Calculated properties

r²SCAN+D4+SOC gives a neutral Va_S center (site 3 of 4) in SrAs2S4 (P1, no. 1) (35-atom supercell, referenced to the pure elements) (remark: doubtful: it includes the strain energy of another functional's geometry) a formation energy of 0.88 eV.

HSE06 predicts that a neutral O vacancy in KHO (P21/c) (24-atom cell, from the pure elements) has a formation energy of 3.76 eV.

r2SCAN predicts that a neutral Va_Zr center in Pb3AgZr5 (P6_3/mcm, no. 193) (Wyckoff position 6g (0.28, 0, 0.25), Zr-rich limit) has a formation energy of 1.13 eV.

MS-PBEl gives a neutral N interstitial in Mg2AuAg (P4/mmm) (32-atom cell, from the pure elements) (remark: doubtful: it includes the strain energy of another functional's geometry) a formation energy of 1.25 eV.